Crystal & Space group & Method & Result \\
\hline
TaPd$_2$Au & R-3m & PET-MAD-S 1.6 (machine-learned potential) & unit-cell volume (hexagonal axes, Z = 3) 197.2 Å³; volume per atom 16.43 Å³ \\
CdSiN2 & I-42d & r²SCAN & volume of the conventional unit cell (Z = 4) 189.1 Å³; volume per atom 11.82 Å³ \\
LiCu$_3$HfTiO$_6$ & C2 & r2SCAN+U & conventional cell volume 287.0 Å³; number of formula units Z 2 \\
Ga$_4$Al$_4$P$_5$As$_3$ & P3m1 & optPBE-vdW & volume of the conventional unit cell 353.2 Å³; number of atoms in the cell 16; volume per atom 22.08 Å³ \\
Sr$_2$Pb$_2$ZrSnTi$_2$O$_{12}$ & I4mm & CHGNet 0.3.0 (machine-learned potential) & cell volume (Z = 2) 541.0 Å³; volume per atom 13.53 Å³ \\
Na$_2$SnTeO$_6$ & R3 & MACE-MPA-0 (machine-learned potential) & volume of the unit cell (hexagonal axes, 30 atoms) 408.4 Å³ \\
InGaAlSb$_3$ & Cm & GGA-PBEsol & unit cell volume 736.1 Å³; number of atoms in the cell 24 \\
Mg$_3$PtZn$_2$ & P4/mmm & HSE06 & cell volume V (6 atoms) 102.3 Å³ \\
CsErCdTe$_3$ & Cmcm & r²SCAN & unit cell volume 909.1 Å³; number of atoms in the cell 24 \\
VZn3 & P4/mmm & r²SCAN & unit cell volume (4 atoms) 55.60 Å³ \\
LaYO3 & P63/mmc & SevenNet-0+D3(BJ) (machine-learned potential) & volume of the unit cell (Z = 2) 167.5 Å³; volume per atom 16.75 Å³ \\
Mg$_3$ZnSn$_2$O$_8$ & R-3m & SevenNet-l3i5 (machine-learned potential) & unit cell volume (hexagonal axes) 493.5 Å³; number of atoms in the cell 42 \\
KTlRuF$_6$ & I-4m2 & r²SCAN & volume of the unit cell (Z = 2) 300.1 Å³; volume per atom 16.67 Å³ \\
half-Heusler ScRhTe & - & LDA & unit cell volume 235.4 Å³; number of formula units Z 4 \\
Sc3In2GaN6 & C2/m & MACE-MPA-0 (machine-learned potential) & unit cell volume 282.2 Å³; number of formula units Z 2; volume per atom 11.76 Å³ \\
Co2NiSi6 & P-3m1 & r²SCAN & unit cell volume 113.4 Å³; number of formula units Z 1 \\
NpRu$_2$Si$_2$ & I4/mmm & LDA & volume of the unit cell (10 atoms) 157.5 Å³ \\
HgCd2Se2S & Cmc21 & r2SCAN+rVV10 & conventional cell volume (Z = 4) 658.3 Å³; volume per atom 27.43 Å³ \\
CsIn$_5$Bi$_2$ & P3m1 & r²SCAN & unit-cell volume (8 atoms) 294.7 Å³ \\
MgCdO$_2$ & I-42d & r²SCAN & volume of the unit cell 221.4 Å³; number of formula units Z 4 \\
K$_2$TiRuO$_6$ & Fm-3m & BLYP & unit cell volume (40 atoms) 497.2 Å³; volume per atom 12.43 Å³ \\
VMo$_2$TaS$_8$ & Pmm2 & LDA & unit cell volume (12 atoms) 202.4 Å³ \\
rock-salt CdTe & - & PET-OMat-S (machine-learned potential) & unit cell volume (8 atoms) 230.9 Å³ \\
AlTaO$_4$ & P4$_2$/n & r²SCAN & cell volume (Z = 8) 613.9 Å³ \\
WMoS$_2$Se$_2$ & Pm & GFN1-xTB (tight binding) & unit cell volume (6 atoms) 108.1 Å³ \\
Rh$_2$Co$_3$ & I4/mmm & GGA-PBEsol & cell volume V (Z = 2) 117.7 Å³ \\
NbW$_3$Si$_8$ & Pmmm & HSE06 & volume of the conventional unit cell (12 atoms) 163.4 Å³; volume per atom 13.62 Å³ \\
La2RhPdP2 & P-6m2 & r²SCAN & unit-cell volume 125.4 Å³; number of atoms in the cell 6 \\
Rb$_4$GaI$_5$ & I4 & GGA-PBEsol & unit cell volume (Z = 2) 914.4 Å³ \\
TiMnRhGe & F-43m & SCAN & conventional cell volume 207.9 Å³; number of formula units Z 4 \\
Sn$_3$Se$_4$ & C2/m & r2SCAN+D3(BJ)-ATM & unit cell volume 385.6 Å³; number of formula units Z 2 \\
Mg$_4$SiGeO$_8$ & F-43m & GGA-PBEsol & volume of the conventional unit cell 546.5 Å³; number of formula units Z 4; volume per atom 9.759 Å³ \\